We ran r2SCAN meta-GGA on RhMn in Pm-3m and found that its volume of the conventional unit cell (2 atoms) is 27.61 Å³.
We ran vdW-DF-cx on hexagonal GeSb4Te7 in P-3m1 and found that its unit-cell volume (12 atoms) is 370.3 Å³.
We ran PET-OMat-S (machine-learned potential) on rock-salt AgCl in Fm-3m and found that its volume of the unit cell is 175.9 Å³ and its number of formula units Z is 4.
When Ba3La(CN2)2F5 in Cm, #8 is calculated with HSE06 hybrid DFT, the unit cell volume is 487.2 Å³ and the number of atoms in the cell is 30.
We ran r2SCAN+rVV10 on Li3Ba3Sm2ScO9 in C2221, #20 and found that its cell volume (72 atoms) is 1039 Å³.
We ran PET-OMat-S (machine-learned potential) on half-Heusler NiMnSb and found that its volume of the unit cell is 206.9 Å³ and its number of atoms in the cell is 12.
When Ba5Au2In in I4/mcm is calculated with r2SCAN meta-GGA, the cell volume (Z = 4) is 1293 Å³ and the volume per atom is 40.41 Å³.
When ZrIrGe in P-62m, #189 is calculated with r2SCAN meta-GGA, the unit cell volume is 150.1 Å³ and the number of formula units Z is 3.